Computed values

IrNiTi4 (P4/mmm) was studied in DFT (r2SCAN), where its energy of formation equals -0.5 eV per atom.
CsTlTiCl6 (P312) was studied in r2SCAN+rVV10, where its energy of formation equals -1.8 eV per atom.
Nb2SeBr3 (C2/m) was studied in r2SCAN+rVV10, where its energy of formation equals -1.1 eV per atom.
Within DFT (r2SCAN), Ag7As (Fm-3m) is found to have an energy of formation of 0.1 eV per atom.